Be$_2$PoTe (I$\bar{4}$2d) was studied in QSGW with the vertex, where its band gap by QSGW with the vertex equals 2.75 eV and its least direct gap by QSGW with the vertex equals 2.77 eV.